formula  symmetry  method  net spin moment [μ_B/atom]
Bi2AlSe4Br  C2/m  r2SCAN+D4  0.00